{"formula": "a-O66.67Ti33.33", "case": "Au_Ti defect, average over sites", "xc": "DFT-HSE06", "remark": "this method failed its lab check; a learned potential made the glass", "effective correlation energy U for charge state -2 [eV]": -0.45}